Computed values

Crystal	Space group	Case	Method	Lowest zone-center optical phonon frequency (negative if imaginary) [cm⁻¹]
TiAg5	P-62m	-	PET-OMAD-S (machine-learned potential)	75.16
GaB$_2$N$_2$P	No. 119	-	vdW-DF2	160.9
CSi$_3$	No. 187	under biaxial strain of +2.25% in the (0001) plane, other dimensions fixed	PET-OMat-S (machine-learned potential)	74.76
ZrSc$_2$O	No. 65	-	GGA-PBEsol	163.0